First-principles data

compound, space group, case, functional, result
AsSF, "P21/m, No. 11", -, HSE06, theoretical band gap 3.44 eV
hexagonal Gd2O3, P-3m1, -3.6% biaxial strain in the (10-10) plane, optB88-vdW+U, largest atomic spin magnetic moment 6.836 Bohr magnetons
Sn6As2TeSe3, "C2/m, No. 12", -, r2SCAN+rVV10, bare Drude plasma energy 4.30 eV; lowest unscreened intraband plasma energy over electric-field directions 3.83 eV; energy of the lowest-lying plasmon 0.93 eV; extent of the optically clear region above the plasmon energy 0.00 eV; −ε_1/ε_2 at 633 nm 0.12; total solar absorptance of an opaque surface 36 %
"VSi2–Si (110) interface, with interfacial Al", -, -, r2SCAN, interfacial energy per unit area (γ_int) 1.53 J/m^2
CeAg8Se6, "R-3, No. 148", -, r2SCAN, m_e* (DOS) 29 mₑ; effective density of states for electrons at T = 300 K 3.9e+21 cm^-3; energy distance from the lowest conduction band to the next 0.11 eV; hole effective mass m_p* 2.0 mₑ; hole density-of-states effective mass 4.8 mₑ; valence-band effective DOS at 300 K 2.7e+20 cm^-3
Y2ScAgN, P4/mmm, -, r2SCAN, wavelength of the dip in R(λ) 660 nm; reflectivity at the bottom of the spectral dip 33 %
Pu2NCl3, Iba2, -, r2SCAN+U, maximum spin moment within an atomic sphere 4.31 Bohr magnetons; ΔE (lowest non-altermagnetic order minus lowest altermagnetic order) -9.7 meV per magnetic atom
Y2VRu5Si2, "P4/mbm, No. 127", -, r2SCAN, D(E_F) 0.32 per eV per atom